With SevenNet-0 (machine-learned potential), we obtain for PtRu5CoNb5 (#44) (remark: doubtful: it relaxed to a cell whose proportions differ from the given one's by over 8%) a conventional cell volume (Z = 2) of 375.2 Å³.